rock-salt magnesium sulphide (Fm-3m, #225), Al_{Mg} by r²SCAN with HSE06 band edges (remark: further charges may be stable) -> unpaired-electron count n_unp at a net charge of +1 0.00, unpaired-electron count n_unp at a net charge of 0 1
Fm-3m Au(111) on Immm K2PtS2(001) by r²SCAN+rVV10 with HSE06 band edges (remark: this method failed a lab check: a barrier's change between two metals on one substrate) -> barrier height ΦBn 1.88 eV, barrier height ΦBp 0.525 eV
orthorhombic AlGaN2(010) [wurtzite (10-10)] with a cubic BeS(100) overlayer by r²SCAN+rVV10 -> W_sep 1.87 J/m2, minimum interfacial distance 1.61 Å, interface dipole Δ 0.388 eV
CuAg4Mg5 (P4/mmm, #123), Ni_{Ag} (8-fold site), 1 out of 16 by r²SCAN+rVV10 (remark: doubtful: it includes the strain energy of another functional's geometry) -> substitutional energy 0.46 eV
BaLaAuSeS2 (Cmcm), electrons by r²SCAN + spin-orbit coupling -> Seebeck coefficient S at T = 300 K and doping concentration 1e+18 cm⁻³ -549 uV/K, Seebeck coefficient S at T = 300 K and doping concentration 1e+19 cm⁻³ -352 uV/K, Seebeck coefficient S at T = 300 K and doping concentration 1e+20 cm⁻³ -168 uV/K, Seebeck coefficient S at T = 300 K and doping concentration 1e+21 cm⁻³ -46 uV/K
Ag3F (P21/m, #11) by r2SCAN -> Fermi-level DOS projected onto Ag 4d orbitals (per eV per Ag atom) 0.036, Fermi-level DOS projected onto F 2p orbitals (per eV per F atom) 0.063
ordered MgGe0.5Si0.5N2 (Pmn21, #31) by r2SCAN -> magnetic moment 0.00 Bohr magnetons per atom
MoFeTi (Imma, #74) by PET-OMat-S (machine-learned potential) -> shear modulus (VRH average) 58.15 GPa, polycrystalline Young's modulus (Hill) 157.6 GPa, Poisson's ratio (Voigt–Reuss–Hill average) 0.355, polycrystalline P-wave velocity 5.859 km/s, polycrystalline transverse sound velocity 2.774 km/s, elastic Debye temperature θD 380.0 K
orthorhombic SiSe2(110) with a cubic GaP(110) overlayer by r²SCAN+rVV10 -> W_sep 0.266 J/m2, minimum interfacial distance 2.88 Å, interface dipole Δ 0.511 eV
Ag3RbCs2P2 (R-3m, #166) by r²SCAN+rVV10 -> phonon thermal conductivity κph in the direction where it is highest, from the Boltzmann equation with r2SCAN at 300 K 0.53 W/m·K
C11H16Cl3N5Pd (P-1) by r²SCAN+rVV10 -> electron mass parallel to the a-axis 1.0 m_0, electron effective mass me* at 22° to [01−1] 20 m_0
Mo3VSe8 (P-6m2, #187) by r²SCAN+rVV10 -> shear modulus 27.5 GPa, modulus of elasticity in tension 69.1 GPa, lateral contraction ratio ν 0.26, theoretical density 6.50 g/cm³, bulk modulus (K) 35.0 GPa